DFT (r2SCAN) gives orthorhombic Ni3CuGe2 [Imma] an unscreened Drude plasma energy of 4.79 eV, a lowest unscreened intraband plasma energy over electric-field directions of 4.46 eV, a lowest plasmon excitation energy of 19.09 eV, a plasmonic figure of merit −ε′/ε″ at 633 nm of 0.15, a solar absorptivity of the opaque material of 40 % and a luminous transmittance T_lum for a 10 nm thin film of 30 %. DFT (r2SCAN) gives monoclinic Ca2Cu2Ga [C2/c] an unscreened Drude plasma energy of 3.59 eV, a lowest unscreened intraband plasma energy over electric-field directions of 2.91 eV, a lowest plasmon excitation energy of 11.68 eV, a plasmonic figure of merit −ε′/ε″ at 633 nm of 0.80, a solar absorptivity of the opaque material of 33 % and a luminous transmittance T_lum for a 10 nm thin film of 36 %. DFT (r2SCAN) predicts that orthorhombic La2Ag2In [Cmmm] has an unscreened Drude plasma energy of 3.52 eV, a lowest unscreened intraband plasma energy over electric-field directions of 3.08 eV, a lowest plasmon excitation energy of 10.69 eV, a plasmonic figure of merit −ε′/ε″ at 633 nm of 0.28, a solar absorptivity of the opaque material of 39 % and a luminous transmittance T_lum for a 10 nm thin film of 29 %. DFT (r2SCAN) predicts that monoclinic Ba2Zn2Al [C2/m] has an unscreened Drude plasma energy of 2.56 eV, a lowest unscreened intraband plasma energy over electric-field directions of 1.60 eV, a lowest plasmon excitation energy of 9.40 eV, a plasmonic figure of merit −ε′/ε″ at 633 nm of 0.23, a solar absorptivity of the opaque material of 45 % and a luminous transmittance T_lum for a 10 nm thin film of 36 %. DFT (r2SCAN) predicts that tetragonal Ca2RhGa12 [P4/mmm] has an unscreened Drude plasma energy of 5.01 eV, a lowest unscreened intraband plasma energy over electric-field directions of 2.58 eV, a lowest plasmon excitation energy of 13.94 eV, a solar absorptivity of the opaque material of 36 %, a luminous transmittance T_lum for a 10 nm thin film of 15 % and a spectral width of the indefinite-permittivity range of 0.00 eV. DFT (r2SCAN) predicts that orthorhombic LiRuO2 [Pnnm] has an unscreened Drude plasma energy of 3.73 eV, a lowest unscreened intraband plasma energy over electric-field directions of 2.27 eV, a lowest plasmon excitation energy of 9.93 eV, a solar absorptivity of the opaque material of 52 %, a luminous transmittance T_lum for a 10 nm thin film of 41 % and a spectral width of the indefinite-permittivity range of 0.85 eV. DFT (r2SCAN) predicts that Mg4Hf [I4/mmm] has an unscreened Drude plasma energy of 4.99 eV, a lowest unscreened intraband plasma energy over electric-field directions of 3.50 eV, a lowest plasmon excitation energy of 12.46 eV, a plasmonic figure of merit −ε′/ε″ at 633 nm of 0.38, a solar absorptivity of the opaque material of 27 % and a luminous transmittance T_lum for a 10 nm thin film of 13 %. DFT (r2SCAN) predicts that orthorhombic IrCuGaAl [Cmme] has an unscreened Drude plasma energy of 2.29 eV, a lowest unscreened intraband plasma energy over electric-field directions of 2.12 eV, a lowest plasmon excitation energy of 19.05 eV, an interband absorption edge of 0.62 eV, a solar absorptivity of the opaque material of 51 % and a luminous transmittance T_lum for a 10 nm thin film of 20 %.